Formula & Symmetry & Method & Result \\
\hline
Ba2HgPb & Fm-3m & DFT (r2SCAN) & density 7.40 g/cm³; energy above competing phases -45 meV/atom; cohesive energy 2.58 eV/atom; states at Fermi level 0.028 per eV per atom \\
triclinic Al$_{2}$BaTeI$_{6}$ & P1 & r2SCAN+rVV10 & calculated band gap 3.48 eV \\